First-principles data

| formula | symmetry | system | functional | remark | surface energy per unit area [J/m^2] |
|---|---|---|---|---|---|
| Nb3Ti3GeSi2(10-10) surface | P-62m, no. 189 | 17.7 Å film | PBEsol | - | 2.70 |
| ZnSnBi2 | I-42d | (110) surface | r2SCAN | - | 0.41 |
| Al5BeRh6(113) surface | P4/mmm, no. 123 | - | r2SCAN | - | 2.24 |
| AlMg2CuS4(120) surface | Pmn21, no. 31 | - | r2SCAN | - | 0.58 |
| V4Nb2O9(10-10) surface | P-3c1, no. 165 | - | r2SCAN | - | 1.61 |
| In3Rh4Mn(112) surface | P4/mmm, no. 123 | - | r²SCAN+rVV10 | - | 1.86 |
| phosphorus oxynitride(011) surface | P212121, no. 19 | - | r2SCAN | may be polar | 1.49 |
| Ta3SiN(131) surface | Cmcm, no. 63 | - | r2SCAN | - | 2.04 |